α-SrTa2O6 by r2SCAN+D3 → unit cell volume 470.2 Å³, number of formula units Z 4
monoclinic Zn2HgPI3 in Pm by HSE06 → unit cell volume 239.2 Å³, number of formula units Z 1
rhombohedral NiS by BEEF-vdW → unit cell volume (hexagonal axes) 255.6 Å³, number of formula units Z 9
hexagonal Sc2Pb2CP2 in P-6m2 by PBE → unit cell volume (7 atoms) 158.0 Å³